Simulation summary

Crystal & Space group & System & Theory & Remark & Result \\
\hline
hexagonal boron nitride & - & B$_{\mathrm{N}}$-Al$_{\mathrm{B}}$ & PBE0 & Al_B–B_N(+4) may not be converged; Al_B–B_N(+3) may not be converged & (4+/3+) thermodynamic transition level above the valence band edge 0.40 eV \\
Ti3O5F & P-1 & - & r2SCAN+U & - & average Ti Bader charge 2.31 e; average O Bader charge -1.23 e; average F Bader charge -0.79 e \\